Simulation summary

When Y$_6$Pd$_2$C in P2$_1$/c is calculated with r2SCAN, the energy above hull is 7 meV/atom, the cohesive energy is 5.05 eV/atom, the states at Fermi level is 0.97 per eV per atom, the unenhanced Sommerfeld coefficient is 20.70 mJ/(mol K²) and the density is 5.61 g/cm³.
We ran r2SCAN, harmonic on ZrGe in Pnma and found that its ratio of the lowest phonon gap's upper edge to its lower (1 if there is no gap) by r2SCAN is 1, its zero-point energy by r2SCAN is 33.0 meV per atom and its vibrational entropy at 298 K by r2SCAN is 62.0 J/(mol K).
We ran r2SCAN on CrNi6Al in P4/mmm and found that its energy above hull is 13 meV/atom, its cohesive energy is 4.57 eV/atom, its states at Fermi level is 0.89 per eV per atom, its unenhanced Sommerfeld coefficient is 16.72 mJ/(mol K²) and its density is 8.19 g/cm³.
When LaNi$_2$Ge$_3$ in I4/mmm is calculated with r2SCAN, the energy above hull is 62 meV/atom, the cohesive energy is 4.71 eV/atom, the states at Fermi level is 0.51 per eV per atom, the unenhanced Sommerfeld coefficient is 7.26 mJ/(mol K²) and the density is 7.48 g/cm³.
When ZrTi$_5$Al$_3$ in P6$_3$/mcm is calculated with r2SCAN, the energy above hull is 34 meV/atom, the cohesive energy is 4.77 eV/atom, the states at Fermi level is 1.02 per eV per atom, the unenhanced Sommerfeld coefficient is 21.60 mJ/(mol K²) and the density is 4.40 g/cm³.
When Fe$_2$Pd in Fd$\bar{3}$m is calculated with r2SCAN, the energy above hull is 73 meV/atom, the cohesive energy is 4.49 eV/atom, the states at Fermi level is 0.48 per eV per atom, the unenhanced Sommerfeld coefficient is 3.39 mJ/(mol K²) and the density is 9.25 g/cm³.
When Sr$_2$ZnBiSb in Cmc2$_1$ is calculated with r2SCAN+rVV10, the vibrational entropy (50 K) is 42.0 J/(mol K), the vibrational entropy (100 K) is 102.5 J/(mol K), the vibrational entropy (200 K) is 180.5 J/(mol K), the vibrational entropy (298 K) is 228.5 J/(mol K), the vibrational entropy (600 K) is 314.5 J/(mol K) and the vibrational entropy (1000 K) is 378.0 J/(mol K).
When LaZrFe10 in Pmmm is calculated with r2SCAN, the energy above hull is 121 meV/atom, the cohesive energy is 4.62 eV/atom, the states at Fermi level is 0.69 per eV per atom, the unenhanced Sommerfeld coefficient is 19.6 mJ/(mol K²) and the density is 7.38 g/cm³.
When Mn$_3$Ir$_4$Ga in Pmmm is calculated with r2SCAN, the energy above hull is 40 meV/atom, the cohesive energy is 5.58 eV/atom, the states at Fermi level is 0.47 per eV per atom, the unenhanced Sommerfeld coefficient is 8.96 mJ/(mol K²), the density is 14.98 g/cm³ and the formation energy with spin-orbit coupling is -0.430 eV/atom.
We ran r2SCAN+rVV10 on Bi4Se3S3 in Pmc21 and found that its vibrational entropy (50 K) is 79 J/(mol K), its vibrational entropy (100 K) is 182 J/(mol K), its vibrational entropy (200 K) is 327 J/(mol K), its vibrational entropy (298 K) is 420 J/(mol K), its vibrational entropy (600 K) is 591 J/(mol K) and its vibrational entropy (1000 K) is 718 J/(mol K).
We ran r2SCAN+U on Rb$_2$Ni$_3$RhF$_{12}$ in R$\bar{3}$m and found that its energy above hull is 51 meV/atom, its states at Fermi level is 0.45 per eV per atom, its unenhanced Sommerfeld coefficient is 19.1 mJ/(mol K²) and its density is 4.20 g/cm³.
When Pd$_8$SbP$_2$ in C2/m is calculated with r2SCAN, the energy above hull is 26 meV/atom, the cohesive energy is 4.30 eV/atom, the states at Fermi level is 0.32 per eV per atom, the unenhanced Sommerfeld coefficient is 8.2 mJ/(mol K²), the density is 10.24 g/cm³ and the formation energy with spin-orbit coupling is -0.461 eV/atom.
We ran r2SCAN on Ba2LaZn6 in P6/mmm and found that its energy above hull is 78 meV/atom, its cohesive energy is 2.08 eV/atom, its states at Fermi level is 1.06 per eV per atom, its unenhanced Sommerfeld coefficient is 22.59 mJ/(mol K²) and its density is 5.68 g/cm³.
When Sc$_2$RhAu in P4/mmm is calculated with r2SCAN, the energy above hull is 27 meV/atom, the cohesive energy is 5.17 eV/atom, the states at Fermi level is 0.58 per eV per atom, the unenhanced Sommerfeld coefficient is 5.52 mJ/(mol K²), the density is 9.00 g/cm³ and the formation energy with spin-orbit coupling is -0.956 eV/atom.
When tetragonal Ba2InZrO6 in P4/mmm is calculated with r2SCAN, the energy above hull is 68 meV/atom, the cohesive energy is 5.72 eV/atom, the states at Fermi level is 0.48 per eV per atom, the unenhanced Sommerfeld coefficient is 11.4 mJ/(mol K²) and the density is 6.38 g/cm³.
We ran PBEsol+DMFT on HfZrRuCo(110) in F$\bar{4}$3m (film 6.7 angstroms in thickness) and found that its electronic heat capacity coefficient γ is 9.800 mJ/(mol K²).
When AcNi2Ir3 in P6/mmm is calculated with r2SCAN, the energy above hull is 0.0 meV/atom, the cohesive energy is 6.10 eV/atom, the states at Fermi level is 0.82 per eV per atom, the unenhanced Sommerfeld coefficient is 11.52 mJ/(mol K²), the density is 15.28 g/cm³ and the formation energy with spin-orbit coupling is -0.419 eV/atom.
When Ru2ZnO6 in P42/mnm is calculated with PBEsol+DMFT, the electronic heat capacity coefficient γ is 15.012 mJ/(mol K²).
We ran r2SCAN on ZrCoZn$_4$ in Pmma and found that its energy above hull is 58 meV/atom, its cohesive energy is 2.90 eV/atom, its states at Fermi level is 0.39 per eV per atom, its unenhanced Sommerfeld coefficient is 5.46 mJ/(mol K²) and its density is 7.66 g/cm³.
We ran PBEsol+DMFT on TaNbN in P4/nmm and found that its electronic heat capacity coefficient γ is 4.323 mJ/(mol K²).
When InGaF$_6$ in R$\bar{3}$ is calculated with PET-OMAD-S (machine-learned potential), the mean linear thermal expansion coefficient at 300 K is 25.17 10⁻⁶/K, the thermal expansion coefficient across the c axis at 300 K is 39.09 10⁻⁶/K, the thermal expansion coefficient along the c axis at 300 K is -2.668 10⁻⁶/K, the mean Grüneisen parameter at 300 K is 0.612, the heat capacity at constant pressure at 300 K is 170.48 J/(mol K) and the entropy at 298.15 K is 197.20 J/(mol K).
We ran r2SCAN+rVV10 on Sr$_6$P$_3$N in R$\bar{3}$ and found that its vibrational entropy (50 K) is 47 J/(mol K), its vibrational entropy (100 K) is 132 J/(mol K), its vibrational entropy (200 K) is 266 J/(mol K), its vibrational entropy (298 K) is 357 J/(mol K), its vibrational entropy (600 K) is 525 J/(mol K) and its vibrational entropy (1000 K) is 652 J/(mol K).
When Ti$_3$PtC$_2$ in P6$_3$/mmc (element: Pt, at: M) is calculated with r2SCAN, harmonic, at constant volume, the harmonic heat capacity at 298 K by r2SCAN is 114.0 J/(mol K).
We ran r2SCAN on BaMgGa in Pnma and found that its energy above hull is 47 meV/atom, its cohesive energy is 2.52 eV/atom, its states at Fermi level is 0.94 per eV per atom, its unenhanced Sommerfeld coefficient is 6.69 mJ/(mol K²) and its density is 4.33 g/cm³.
When ZrV$_3$P$_2$ in I4mm is calculated with PBEsol+DMFT, the electronic heat capacity coefficient γ is 16.686 mJ/(mol K²).
When ScZrMn$_4$ in F$\bar{4}$3m is calculated with r2SCAN, the energy above hull is 30 meV/atom, the cohesive energy is 3.90 eV/atom, the states at Fermi level is 0.69 per eV per atom, the unenhanced Sommerfeld coefficient is 9.72 mJ/(mol K²) and the density is 5.99 g/cm³.
When Ca$_2$YZn$_4$Si$_4$ in Immm is calculated with r2SCAN, the energy above hull is 5 meV/atom, the cohesive energy is 3.49 eV/atom, the states at Fermi level is 0.32 per eV per atom, the unenhanced Sommerfeld coefficient is 8.2 mJ/(mol K²) and the density is 4.31 g/cm³.
When TiPd2Pt9 in P4/mmm is calculated with r2SCAN, the energy above hull is 17 meV/atom, the cohesive energy is 5.69 eV/atom, the states at Fermi level is 1.13 per eV per atom, the unenhanced Sommerfeld coefficient is 32.0 mJ/(mol K²), the density is 18.45 g/cm³ and the formation energy with spin-orbit coupling is -0.348 eV/atom.
We ran r2SCAN on Ca2Zn2Al in Immm and found that its energy above hull is 0.0 meV/atom, its cohesive energy is 2.47 eV/atom, its states at Fermi level is 0.41 per eV per atom, its unenhanced Sommerfeld coefficient is 4.85 mJ/(mol K²) and its density is 3.46 g/cm³.
We ran PET-OMAD-S (machine-learned potential) on Ba$_2$SbCl in R$\bar{3}$m and found that its lowest optical phonon at the zone centre (negative if imaginary) is 71.01 cm⁻¹, its mean linear thermal expansion coefficient at 300 K is 26.82 10⁻⁶/K, its mean Grüneisen parameter at 300 K is 1.629, its heat capacity at constant pressure at 300 K is 102.24 J/(mol K) and its entropy at 298.15 K is 200.56 J/(mol K).
We ran r2SCAN+rVV10 on a-SiC$_{1.564}$ (2.719 g/cc) (remark: a learned potential made the glass) and found that its vibrational entropy at 300 K is 1.174 k_B per atom and its zero-point energy is 110 meV/atom.
When HfZrTi$_2$N$_4$(11$\bar{2}$0) in R$\bar{3}$m (film 4.7 angstroms in thickness) is calculated with PBEsol+DMFT, the electronic heat capacity coefficient γ is 13.656 mJ/(mol K²).